DFT results

formula, space group, system, functional, remark, result
InBi3Te4, No. 139, -, r2SCAN+rVV10, -, bandwidth of hyperbolic dispersion 0.00 eV; average interband contribution to Im(ε) in the 800–2500 nm range 47
Tl3PO4, No. 173, "(11-20) facet, terminated by Tl over Tl, from the bulk band edges", HSE06 hybrid DFT, -, surface EA 2.03 eV
Ta3GeC2, No. 194, -, r2SCAN meta-GGA, -, imaginary part of the interband dielectric function at 0.5 eV 82; imaginary part of the interband dielectric function at 0.75 eV 96; imaginary part of the interband dielectric function at 1 eV 65; imaginary part of the interband dielectric function at 1.25 eV 34; imaginary part of the interband dielectric function at 1.5 eV 26; imaginary part of the interband dielectric function at 2 eV 22
BeLaSi, No. 194, (10-12) facet, r2SCAN meta-GGA, -, electron work function 3.24 eV
Ga4PtNi3, No. 146, -, r2SCAN meta-GGA, -, average volume of nickel atoms by Bader partitioning 12.3 Å³; average volume of platinum atoms by Bader partitioning 19.1 Å³; average volume of gallium atoms by Bader partitioning 12.0 Å³
Mn4GaAl, Cmmm, -, DFT (PBEsol), -, computed VBM–CBM gap 0.00 eV
OsGe2, No. 12, -, r2SCAN + SOC, "The undoped crystal's own electrons and holes change the coefficient by 10 μV/K or more up to 10²⁰ per cm³ at 300 K, up to 10²⁰ at 600 K and up to 10²¹ at 900 K, and the second set's often at heavier doping and lower temperature too. Those values hang on the overlap, and on giving electrons and holes the same relaxation time. HSE06 gives these bands a gap of 0.22 eV", Seebeck coefficient S of the undoped material in its most conductive direction at 300 K 80 μV K⁻¹; Seebeck coefficient S of the undoped material in its most conductive direction at 600 K 101 μV K⁻¹; Seebeck coefficient S of the undoped material in its most conductive direction at 900 K 100 μV K⁻¹; Seebeck coefficient S of the undoped material at 300 K along the axis of second-highest conductivity -24 μV K⁻¹; Seebeck coefficient S of the undoped material at 600 K along the axis of second-highest conductivity -40 μV K⁻¹; Seebeck coefficient S of the undoped material at 900 K along the axis of second-highest conductivity -58 μV K⁻¹
Ga4Pb4GeS12, No. 114, -, r2SCAN meta-GGA, without LO-TO splitting, top zone-centre optical mode 405 cm⁻¹